Calculated properties

formula  space group  method  result
orthorhombic potassium zinc vanadium fluoride (KZnVF7)  Cmcm, #63  PBE+U  unit cell volume (Z = 4) 539.2 Å³
HgGeSe  P21/m  r2SCAN+rVV10  unit cell volume 145.9 Å³; number of atoms in the cell 6